DFT results

Task: estimate the PBEsol, quasi-harmonic to first order, at constant pressure, with the electrons' part, if any result for Hf3Mo2Ga3H in P63/mcm.
Answer: PBEsol specific heat at constant pressure at room temperature 209.7 J/(mol K)

Q: What does r2SCAN+rVV10, harmonic give for orthorhombic CsCdScSe3 in Cmcm?
A: The first phonon band gap edge ratio from r2SCAN (upper/lower, 1 when there is no gap) is 1, the zero-point energy (r2SCAN) is 22.9 meV atom⁻¹ and the lattice vibrational entropy (r2SCAN, T = 298 K) is 253.8 J/(mol K).

Task: estimate the PBEsol result for antiperovskite Sc3AlC in Pm-3m.
Answer: wavenumber of the lowest-lying optical phonon at the Brillouin zone centre (negative if imaginary) 186.2 cm^-1, isotropically averaged linear thermal expansion coefficient (TEC) at room temperature 7.334 ppm/K, Grüneisen parameter at room temperature 1.170, Cp (300 K) 108.55 J/(mol K) and entropy (298.15 K) 116.65 J/(mol K)

Task: estimate the PET-MAD, anharmonic (SCPH), at 300 K, on a structure that the potential relaxed and DFT didn't result for SrBiO2Cl in Cmcm (temperature: 300).
Answer: V(300 K) from SCPH with an ML potential 20.44 Å³ per atom and vibrational entropy at room temperature from SCPH with a machine-learning potential 153.0 J/(mol K)

Q: What does r2SCAN+rVV10, harmonic, at constant volume give for Fr2CsTe2 in R-3m?
A: The C_v (r2SCAN, harmonic, T = 298 K) is 124.0 J/(mol K).

Task: estimate the PBEsol result for D022 VAl3 in I4/mmm.
Answer: entropy (298.15 K) 83.24 J/(mol K)

Q: What does r2SCAN+rVV10, harmonic give for alpha-Zr2N2S (element: N)?
A: The first phonon band gap edge ratio from r2SCAN (upper/lower, 1 when there is no gap) is 1.08, the zero-point energy (r2SCAN) is 64.7 meV atom⁻¹, the lattice vibrational entropy (r2SCAN, T = 298 K) is 96.0 J/(mol K), the C_v (r2SCAN, harmonic, T = 298 K) is 96.5 J/(mol K), the average vibrational frequency of N (r2SCAN) is 539 cm^-1 and the square root of the one-axis MSD of nitrogen atoms at 298 K calculated with the r²SCAN functional is 0.067 Å.

Q: What does PET-OMat, by thermodynamic integration give for γ-NaFeO2?
A: The m.p. (universal ML force field) is 1318 K, the melting enthalpy ΔH_m from a foundation-model potential is 41.2 kJ/mol and the ΔV/V on melting (uMLIP) is 3.5 %.
Experiment gives NaFeO2 (P41212) a melting point of 1620 K (γ).

Q: What does PBEsol give for ZnSe?
A: The isotropically averaged linear thermal expansion coefficient (TEC) at room temperature is 7.408 ppm/K, the Grüneisen parameter at room temperature is 0.831, the Cp (300 K) is 47.54 J/(mol K) and the entropy (298.15 K) is 72.32 J/(mol K).
Experimentally, it has a linear thermal expansion coefficient of 7 10⁻⁶/K (300 K), a Grüneisen parameter of 0 (zincblende, low-temperature limit, from thermal expansion), a heat capacity of 49 J/(mol K) (sphalerite) and a standard entropy of 68.1 J/(mol K) (α, 298.15 K, Knudsen effusion).

Task: estimate the a learned potential, quasi-harmonic to first order, at constant pressure, on a structure that the potential relaxed and DFT didn't result for cubic Hf2NbZn in Fm-3m.
Answer: MLIP-predicted specific heat at constant pressure at room temperature 98.0 J/(mol K)

Q: What does PBEsol give for zinc-blende ZnS?
A: The isotropically averaged linear thermal expansion coefficient (TEC) at room temperature is 6.378 ppm/K, the Grüneisen parameter at room temperature is 0.777, the Cp (300 K) is 45.18 J/(mol K) and the entropy (298.15 K) is 58.78 J/(mol K).
Measurements on ZnS (F-43m) find a linear thermal expansion coefficient of 6.8 10⁻⁶/K (sphalerite), a Grüneisen parameter of -0.14 (zincblende, low-temperature limit, from thermal expansion), a heat capacity of 46 J/(mol K) (sphalerite) and a standard entropy of 57.7 J/(mol K) (cubic, 298 K).

Task: estimate the PBEsol, harmonic result for monoclinic La2Be2O5 in C2/c.
Answer: upper bound over lower bound of the lowest phononic bandgap from DFT-PBEsol (taken as 1 without a gap) 1, ZPE (PBEsol) 74.8 meV atom⁻¹ and vibrational contribution to the entropy at T = 298 K from DFT-PBEsol 168.3 J/(mol K)

Q: What does PBEsol, quasi-harmonic to first order, at constant pressure, with the electrons' part, if any give for tetragonal HoRu2Si2 in I4/mmm?
A: The PBEsol specific heat at constant pressure at room temperature is 112.5 J/(mol K).

Task: estimate the harmonic phonons (r2SCAN+U, with PBEsol+U's Born charges) result for monoclinic Li3NiMnO5 in P2/c.
Answer: r2SCAN+U vibrational entropy S_vib at 298 K 142 J/(mol K), lowest vibrational frequency among modes that double the unit cell (r2SCAN with Hubbard U, negative for an unstable mode) 44 cm^-1, high-to-low edge ratio of the lowest vibrational band gap in r2SCAN with a Hubbard U correction (1 if no gap exists) 1, highest Γ-point phonon frequency without LO-TO splitting (r2SCAN+U) 709 cm^-1, r2SCAN+U most negative phonon frequency (0 if no imaginary modes) 0 cm^-1 and lowest optical phonon frequency at Γ from r2SCAN+U (negative if imaginary) 95 cm^-1

Task: estimate the a learned potential, harmonic, at constant volume, on a structure that the potential relaxed and DFT didn't result for monoclinic Mg10O10S in P2.
Answer: lattice specific heat C_v at 298 K (harmonic phonons, ML potential) 382 J/(mol K)

Q: What does a learned potential, harmonic, at constant volume, on a structure that the potential relaxed and DFT didn't give for orthorhombic Mg3CdS4 in Pmn21?
A: The lattice specific heat C_v at 298 K (harmonic phonons, ML potential) is 176.0 J/(mol K).